1. Ta₄C₃ (C2/m, no. 12): r2SCAN volume of the unit cell (Z = 2) 172.6 Å³, volume per atom 12.33 Å³
2. In3Sn (I4/mmm): MACE-MPA-0 (machine-learned potential) (remark: doubtful: it relaxed to a cell whose proportions differ from the given one's by over 8%) volume of the unit cell 218.5 Å³, number of formula units Z 2
3. La₃BN₄ (Cmc2₁, no. 36): r2SCANh volume of the unit cell (Z = 4) 493.8 Å³
4. Ta₄Zr₂C₃ (P3m1, no. 156): PBEsol volume of the unit cell 130.2 Å³, number of formula units Z 1
5. HfZr₂S₆ (P-31m, no. 162): rVV10 volume of the unit cell 206.6 Å³, number of formula units Z 1, volume per atom 22.95 Å³
6. RbZn2I5 (C2): r2SCAN volume of the unit cell 673.3 Å³, number of formula units Z 2, volume per atom 42.08 Å³
7. BiNiO₃ (R3c, no. 161): PBEsol volume of the unit cell (hexagonal axes) 333.0 Å³, number of atoms in the cell 30
8. Zr₃Pt₃Ge₂Si (P-62m, no. 189): r2SCAN volume of the unit cell 151.9 Å³, number of atoms in the cell 9